Compound & Theory & Result \\
\hline
Ca in 900 nm of Ga21In15N36, doped to 1e17 cm⁻³ & VASP (PBE+U) & trap level above the valence band edge 0.4558 eV; common logarithm of the dark current -25.7 A/cm² \\
Sr in 5 nm of Ga20In16N36 & VASP (PBE+U) & trap level above the valence band edge 0.7507 eV; nonradiative electron capture barrier 0.219 eV; log10 of the nonradiative SRH lifetime -7.25 s; internal quantum efficiency under 1000 A/cm² injection 39.3 % \\